Calculated properties

- CdSe in P3121: HSE06 hybrid DFT (remark: doubtful) unit cell volume 154.1 Å³, number of atoms in the cell 6
- InGa3As4 in P3m1: PET-OMat-S (machine-learned potential) volume of the conventional unit cell 202.3 Å³, number of formula units Z 1, volume per atom 25.28 Å³
- Cu2PbO2 in C2/c: MACE-MPA-0 (machine-learned potential) volume of the conventional unit cell (Z = 4) 313.0 Å³
- TiTaNb2Ge2 in P4mm: DFT (PBEsol) unit cell volume (Z = 1) 99.95 Å³
- NbWMo4 in Cmmm: HSE06 hybrid DFT cell volume V (12 atoms) 189.7 Å³
- CaIn2 in P63/mmc: r²SCAN+SOC unit cell volume (6 atoms) 161.9 Å³
- RuPd3Al4 in Im-3m: PET-OMAD-S (machine-learned potential) unit cell volume (Z = 2) 219.3 Å³
- Ba2HfO4 in I4/mmm: DFT-LDA unit-cell volume 224.8 Å³, number of formula units Z 2, volume per atom 16.06 Å³
- CrS in C2/c: DFT (PBE) conventional cell volume 122.0 Å³, number of atoms in the cell 8
- MgZnO2 in R-3m: SevenNet-0 (machine-learned potential) volume of the unit cell (hexagonal axes, 12 atoms) 119.1 Å³
- PtCu3 in Pmmm: DFT-LDA cell volume (Z = 1) 47.80 Å³
- MgPt2Al in P21: DFT (PBEsol) cell volume V (Z = 2) 121.1 Å³